SbAs (space group R-3m) | r2SCAN | unit-cell volume (hexagonal axes) 324.6 Å³ | number of formula units Z 6
Ca2SiAl (space group Cmcm) | r2SCAN | volume of the conventional unit cell 372.0 Å³ | number of formula units Z 4
ZrSn2Se4Te2 (space group P-3m1) | rev-vdW-DF2 | cell volume V (9 atoms) 249.4 Å³ | volume per atom 27.71 Å³
Zn3HgSe2Te2 (space group R3m) | r2SCAN | unit-cell volume (hexagonal axes) 653.8 Å³ | number of formula units Z 3
Cu2SSe (space group P3m1) | PBEsol | volume of the unit cell (12 atoms) 212.9 Å³ | volume per atom 17.74 Å³
Na-Ca-Bi compound NaCaBi (space group Pnma) | r2SCAN | unit cell volume 396.6 Å³ | number of formula units Z 4
RhGeF6 (space group P-1) | HSE06 | unit-cell volume (Z = 1) 104.7 Å³
lithium zinc nickel fluoride (LiZnNiF6) (space group Pc) | r2SCAN+U | volume of the unit cell (Z = 2) 189.9 Å³ | volume per atom 10.55 Å³